Simulation summary

r²SCAN+rVV10 gives MnMo$_7$S$_{16}$ in No. 38 (remark: the magnetic order is undecided) a magnetic moment of 1.00 μB/formula unit.
r²SCAN+U predicts that pyrophanite (MnTiO$_3$) in No. 148 has a magnetic moment of 0.00 μB/formula unit.
r2SCAN meta-GGA gives Ca$_6$LaPt$_3$ in No. 186 a magnetic moment of 0.00 μB/formula unit.
r2SCAN meta-GGA predicts that Mg$_3$AsN in No. 167 has a magnetic moment of 0.00 μB/formula unit.
DFT (PBEsol) gives C38-type MnAlGe a magnetic moment of 1.76 μB/formula unit.
r2SCAN meta-GGA predicts that Gd2AgGa3 in P3m1 has a magnetic moment of 0.00 μB/formula unit.
HSE06 hybrid DFT gives Sc$_2$O$_2$S in No. 164 a magnetic moment of 0.00 μB/formula unit.
r2SCAN meta-GGA gives spinel MnCr$_2$O$_4$ (remark: the magnetic order is undecided) a magnetic moment of 2.00 μB/formula unit.
r2SCAN meta-GGA predicts that AgAl$_3$(BO$_3$)$_4$ in No. 155 has a magnetic moment of 2.0 μB/formula unit.
r2SCAN meta-GGA predicts that PdF2-type MgF$_2$ has a magnetic moment of 0.00 μB/formula unit.
DFT (PBEsol) predicts that Mg$_2$Al$_2$MnS$_6$ in No. 12 (remark: another spin order may be lower) has a magnetic moment of 5.00 μB/formula unit.
HLE17 gives Ba$_2$MnO$_3$ in No. 164 (remark: another spin order may be lower) a magnetic moment of 5.00 μB/formula unit.
r2SCAN meta-GGA gives Pu$_3$V$_2$N$_6$ in No. 139 a magnetic moment of 5.98 μB/formula unit.
AM05 gives ZrWCoSi$_2$ in No. 22 (remark: another spin order may be lower) a magnetic moment of 1.26 μB/formula unit.
rev-vdW-DF2 predicts that CH$_3$SI in No. 4 has a magnetic moment of 0.00 μB/formula unit.
r2SCAN meta-GGA gives EuPtTiTe5 in Cmmm (remark: the magnetic order is undecided) a magnetic moment of 0.00 μB/formula unit.
RPBE predicts that Ba$_3$IrMn$_2$O$_9$ in No. 160 (remark: another spin order may be lower) has a magnetic moment of 0.83 μB/formula unit.
DFT (PBEsol) gives HgIn$_2$SnP$_4$ in No. 111 a magnetic moment of 0.00 μB/formula unit.
r²SCAN+rVV10 predicts that Na$_2$ZrSe$_3$ in No. 12 has a magnetic moment of 0.00 μB/formula unit.
r2SCAN meta-GGA gives Al$_2$B in No. 164 a magnetic moment of 0.00 μB/formula unit.
r²SCAN+U gives NiV$_2$O$_4$(SeO$_3$)$_2$ in No. 2 a magnetic moment of 0.00 μB/formula unit.
r2SCAN meta-GGA gives KNaTiF$_6$ in No. 33 a magnetic moment of 0.00 μB/formula unit.
BEEF-vdW gives SrCuTeO$_6$ in No. 149 (remark: other calculations of this phase find no net moment) a magnetic moment of 1.00 μB/formula unit.
HSE06 hybrid DFT predicts that Li$_2$Ba$_2$CeO$_5$ in No. 12 has a magnetic moment of 0.00 μB/formula unit.